DFT results

Q: What does r2SCAN+D3(BJ) give for C10H6N4O4 (Fmmm, No. 69) (at 1.5 GPa)?
A: The longest N–neighbour distance in the first coordination sphere is 1.055 Å and the volume change is -6.330 %.